Computed values

Compound	Symmetry	Functional	Remark	Formation enthalpy [eV per atom]
intermetallic ScHfNi	P4/nmm, no. 129	LDA	doubtful: it includes the strain energy of another functional's geometry	-0.27
UTe4Br5	P-1	r2SCAN+rVV10	-	-0.86
intermetallic Ca<sub>6</sub>RuBi<sub>2</sub>	P2<sub>1</sub>/c, no. 14	r²SCAN	-	-0.44
Fr<sub>2</sub>PaPo<sub>3</sub>	C2/m, no. 12	r2SCAN+rVV10	-	-0.95
intermetallic MgYAu<sub>4</sub>Zn<sub>2</sub>	R-3m, no. 166	BEEF-vdW	doubtful: it includes the strain energy of another functional's geometry	-0.48
W<sub>2</sub>SiP	P4mm, no. 99	r2SCAN-L	-	-0.17
intermetallic YHfAg<sub>4</sub>	P4/mmm, no. 123	r²SCAN	-	-0.14
CaNiFeO(PO<sub>4</sub>)<sub>2</sub>	Pnma, no. 62	r2SCAN+U	-	-2.32
ZnSc2S4	Pnma	r²SCAN	-	-1.82
calcium cobalt nickel silicide (CaCoNiSi<sub>2</sub>)	I-4m2, no. 119	LDA	-	-0.72
lithium strontium yttrium sulfide (LiSrYS<sub>3</sub>)	C2/m, no. 12	r²SCAN	-	-2.24
calcium aluminum arsenide (Ca<sub>3</sub>AlAs<sub>3</sub>)	Pnma, no. 62	r²SCAN	-	-1.27